First-principles data

- SnSe in Cmcm: r2SCAN+rVV10 principal component of the electric field gradient at the tin site -15.2 ×10²¹ V/m², tin electric field gradient (EFG) asymmetry parameter 0.86, principal component of the electric field gradient at the selenium site 1.89 ×10²¹ V/m², selenium electric field gradient (EFG) asymmetry parameter 0.43
- ZrSeSI2 in P-1, no. 2: DFT-HSE06 calculated minimum direct band gap 2.07 eV, calculated electronic band gap E_g with SOC included 1.93 eV, calculated smallest same-k valence-to-conduction gap with SOC 1.99 eV
- PbS3 in P21/m, electrons: HSE06 with spin–orbit coupling maximum power factor divided by relaxation time at room temperature 5.2 ×10¹⁰ W/(m K² s), maximum power factor divided by relaxation time at 600 K 14 ×10¹⁰ W/(m K² s), maximum power factor divided by relaxation time at 900 K 22 ×10¹⁰ W/(m K² s)
- β-K2SO4-type Rb2CoCl4(1 0 1), 2 Cl termination above Rb, from the bulk band edges: DFT-HSE06 surface ionization potential 6.8 eV
- ScAlSi2 in I-4m2, no. 119: DFT-r2SCAN magnitude of e²qQ/h at the Al site 2.29 MHz, highest pure quadrupole resonance frequency of aluminum 0.687 MHz
- Zr3Fe8Ga in P3m1: DFT-r2SCAN (remark: metallic, and in good metals electrons carry most of the heat) bulk/shear modulus ratio 1.98, v_l 5.50 km/s, transverse acoustic velocity 3.02 km/s, average elastic wave velocity v_m 3.37 km/s, Debye temperature (Θ_D) 412 K, theoretical minimum κ_L 1.1 W m⁻¹ K⁻¹
- Ba3SrO4 in Cmmm, no. 65, hole carriers: HSE06 with spin–orbit coupling maximum power factor divided by relaxation time at room temperature 15 ×10¹⁰ W/(m K² s), maximum power factor divided by relaxation time at 600 K 51 ×10¹⁰ W/(m K² s), maximum power factor divided by relaxation time at 900 K 86 ×10¹⁰ W/(m K² s)
- VRhIr2 in Cmcm, no. 63: DFT-r2SCAN formation energy per atom -0.5 eV per atom
- pseudocubic Si3P4 in P-43m, no. 215: DFT-r2SCAN B_0 78 GPa
- Ca3Au2Bi3 in Cmcm: r2SCAN+rVV10 DOS at E_F with SOC 0.27 per eV per atom
- CoMnAsO6 in C2/c: r2SCAN+U largest on-site spin moment (sphere-integrated) 3.03 μB, stabilization energy of the best altermagnetic state over the best competing magnetic state -20 meV per magnetic atom
- LiScHf2O6 in R3, no. 146, in the LiScPb2O6 lattice: DFT-r2SCAN (remark: doubtful) direction-averaged hole mass m_h (harmonic mean) 4.164 m_0
- CaC2-type BaO2, H_i, in equilibrium with the host's decomposition products: r2SCAN with HSE06 band edges formation energy at the VBM for charge state 0 1.83 eV, formation energy at the VBM for charge state -1 2.69 eV
- Cs3KV2Br9 in C2/m, no. 12: r2SCAN+U+rVV10 separation of the two highest valence bands in the VBM spin channel 0.43 eV
- SrCaSn2O6 in Pmn21, no. 31: DFT-r2SCAN (remark: signs depend on the cell's orientation) clamped-ion electro-optic coefficient r33 -0.22 pm/V, clamped-ion electro-optic coefficient r51 0.02 pm/V, clamped-ion electro-optic coefficient r23 0.03 pm/V, clamped-ion electro-optic coefficient r42 0.03 pm/V, clamped-ion electro-optic coefficient r13 0.02 pm/V
- MgSeO3 in Pnma, no. 62: DFT-r2SCAN B_0 94 GPa
- Ba2GaVO6 in Fm-3m, on the lattice of Ba2GaTaO6: DSH calculated E_g (direct) 3.476 eV
- Fe4Co2SnSi in P-4m2, no. 115: DFT-r2SCAN d_NN(Co–Si) 2.43 Å, d_NN(Fe–Co) 2.43 Å, Fe–Fe nearest-neighbor distance 2.44 Å, d_NN(Fe–Sn) 2.57 Å
- film of monoclinic ZrO2(11-1) on cubic CdTe(100): r2SCAN+rVV10 with HSE06 band edges ΔE_v (film relative to the substrate) -3.28 eV, ΔE_c (film relative to the substrate) 0.628 eV
- Sr2Hf2S7(1 0 -1) in C2/m, no. 12: r2SCAN+rVV10 surface energy per unit area 0.5 J m-2
- Cs2VMnF6 in Fm-3m, no. 225, in the Rb2VMnF6 lattice: DFT-r2SCAN min. optical phonon freq. at Γ (imag. as negative) 88.66 cm-1
- NaAgSe in Pnma: DFT-r2SCAN d_NN(Ag–Se) 2.74 Å, d_NN(Na–Se) 2.94 Å
- Ta4Ir5P5 in I-4, no. 82, 6 GPa: DFT-HSE06 unit-cell parameter a 9.079 Å, cell length c 5.827 Å, ρ 12.72 g/cm^3, mean nearest-neighbour distance 2.467 Å, minimum distance from P to its nearest neighbors 2.454 Å, longest P bond length in the first coordination shell 2.965 Å
- C14H14N4O6 in P-1, no. 2: r2SCAN+rVV10 C44 5.4 GPa, C55 16.0 GPa, C66 9.9 GPa, C14 0.8 GPa, C15 4.8 GPa, C16 4.3 GPa
- Zr5Rh4Pd in P4/mmm, no. 123: DFT-r2SCAN principal component of the electric field gradient at the palladium site 1.31 ×10²¹ V/m², palladium electric field gradient (EFG) asymmetry parameter 0.00, magnitude of e²qQ/h at the Pd site 20.9 MHz, highest pure quadrupole resonance frequency of palladium 6.26 MHz
- C12H10CrO6 in P21: r2SCAN+rVV10 shifted to the HSE06 gap n_∞ 1.85, ion-clamped dielectric constant 3.42, 589 nm refractive index 1.93, Δn(λ → ∞) 0.092, Δn at 589 nm 0.168, Abbe number (ν_d) 12
- C6H2ClN3O6 in P21/c, no. 14: r2SCAN+rVV10 d_NN(C–H) 1.08 Å, d_NN(O–N) 1.22 Å, C–C nearest-neighbor distance 1.37 Å, d_NN(C–Cl) 1.70 Å
- La3Mg4Al2 in C2/m, no. 12: DFT-r2SCAN average Bader volume of La 29.9 Å^3, average Bader volume of Mg 17.4 Å^3, average Bader volume of Al 42.2 Å^3
- HfRuFeGe in F-43m, no. 216: r2SCAN+rVV10 median photon energy of the optical transitions 2.543 eV
- Ti2VO5 in C2/c, no. 15: r2SCAN+U calculated bandgap energy 0.6 eV
- Pd13S2 in P-1, no. 2: DFT-r2SCAN V/N 15 A^3/atom
- CuMoF6 in I4/mmm, no. 139: r2SCAN+U shifted to the HSE06 gap n_∞ 1.55, ion-clamped dielectric constant 2.40, 589 nm refractive index 1.61, Δn(λ → ∞) 0.067, Δn at 589 nm 0.120, absorption threshold for vertical transitions at α = 1 μm⁻¹ 2.40 eV